DFT results

We ran DFT-HSE06 on Am(IO3)3 [P21/c] and found that its calculated least direct gap is 3.46 eV. We ran DFT-r2SCAN on LiIrIn2 [Fm-3m] and found that its bulk modulus is 118 GPa. We ran r2SCAN+rVV10 with HSE06 band edges on I vacancy in Ac3Si2S8I [C2/c] (in the growth that favours it most) and found that its formation energy with Fermi level at valence band top (charge +1) is -1.38 eV, its formation energy with Fermi level at valence band top (charge 0) is 2.01 eV and its formation energy with Fermi level at valence band top (charge -1) is 4.51 eV. We ran r2SCAN+rVV10 on Na2LiLaBr6 [R3] and found that its distance to the next valence band is 0.01 eV. We ran OFR2 on YScV2O8 [I-4] (remark: doubtful) and found that its hole mass (harmonic mean over directions) is 1.906 m_e. We ran DFT-r2SCAN on Na2RhTeO6 [R3] and found that its mean Bader basin volume (Na) is 8.3 Å³, its mean Bader basin volume (Rh) is 11.2 Å³, its mean Bader basin volume (Te) is 8.9 Å³ and its mean Bader basin volume (O) is 14.8 Å³. When La12YAl3 [P4/mmm] is calculated with DFT-r2SCAN, the states at the Fermi level per eV per atom of its element (La 5d) is 1.15, the states at the Fermi level per eV per atom of its element (La 4f) is 0.12, the states at the Fermi level per eV per atom of its element (Y 4d) is 1.16 and the states at the Fermi level per eV per atom of its element (Al 3p) is 0.61. When hole transport in niobium monophosphide (NbP) [I41md] is calculated with r2SCAN+SOC (remark: The undoped crystal's own electrons and holes change the coefficient by 10 μV/K or more up to 10²⁰ per cm³ at 300 K, up to 10²⁰ at 600 K and up to 10²¹ at 900 K, and the second set's often at heavier doping and lower temperature too. Those values, of which some even have their sign reversed, hang on the overlap, and on giving electrons and holes the same relaxation time. r2SCAN can close a real gap. HSE06 gives these bands no gap), the highest power factor over relaxation time (300 K) is 16 ×10¹⁰ W/(m K² s), the highest power factor over relaxation time (600 K) is 35 ×10¹⁰ W/(m K² s) and the highest power factor over relaxation time (900 K) is 39 ×10¹⁰ W/(m K² s). When interstitial O (O_i) in cubic yttrium sesquioxide [Ia-3] is calculated with r2SCAN with HSE06 band edges, the transition level above valence band (+1/0) is 0.78 eV, the transition level below conduction band (+1/0) is 4.87 eV, the transition level above valence band (0/-2) is 1.93 eV and the transition level below conduction band (0/-2) is 3.72 eV. When the AlN(10-10)–HfB2 interface is calculated with r2SCAN with HSE06 band edges (remark: this method failed its lab check), the electron barrier is 2.66 eV and the hole barrier is 2.95 eV. When GaAlO3 [Pna21] is calculated with G0W0 from r2SCAN (with r2SCAN's spin-orbit coupling added), the calculated least direct gap by G0W0 with spin-orbit coupling is 6.35 eV and the calculated excess of the least direct gap over the band gap by G0W0 with spin-orbit coupling is 0.00 eV. When a film of Y3GaO6(110) on Ta2O5(100) is calculated with r2SCAN+rVV10 with HSE06 band edges, the valence offset (film less substrate) is 1.09 eV and the conduction offset (film less substrate) is 1.84 eV.